Compound	Space group	System	Theory	Remark	Result
Ni5Mn2Sb	I4/mmm	-	HSE	doubtful	enthalpy of formation -0.20 eV/atom
Ti5In4Al	P4/mmm	-	r²SCAN	-	plasma energy ħω_p 2.84 eV; rms band velocity at the Fermi level 3.11 ×10⁵ m/s; interconnect figure of merit ρλ 21.1 ×10⁻¹⁶ Ω m²; minimum plasma energy ħω_p 1.60 eV; largest intraband plasma frequency 3.28 eV; ρ0λ along the best axis 15.3 ×10⁻¹⁶ Ω m²
Zr2Ti2C3(201) slab	C2/m	-	r²SCAN	-	surface energy γ 2.18 J/m2
ZnScGaO4	R3m	holes	HSE06+SOC	-	peak thermoelectric power factor per relaxation time at 300 K 13 ×10¹⁰ W/(m K² s); peak thermoelectric power factor per relaxation time at 600 K 31 ×10¹⁰ W/(m K² s); peak thermoelectric power factor per relaxation time at 900 K 48 ×10¹⁰ W/(m K² s)
Cu2Al2TeS3	C2	-	r²SCAN	-	mass per unit volume 4.13 g/cm3; energy relative to competing phases 46 meV atom⁻¹; E_coh per atom 4.05 eV/atom
Sr2NbWN5	Cmc2_1	-	r²SCAN	-	hole effective mass along the a axis 1.6 m_0; mh* along b 2.1 m_0; hole effective mass along [001] 2.6 m_0
VNi2Ga/AlSb(001) contact	-	-	r2SCAN with HSE06 band edges	this method failed its lab check	n-type SBH 0.98 eV; p-type SBH 0.59 eV
Pd2AuF6	C2/m	-	r2SCAN+rVV10	-	mean atomic volume 15.3 Å3/atom